ordered Ba0.5Ca0.5As in P-62m
functional: LDA
remark: doubtful: it includes the strain energy of another functional's geometry
CaAs–BaAs mixing energy (P-62m endmembers as reference): 35.51 meV atom⁻¹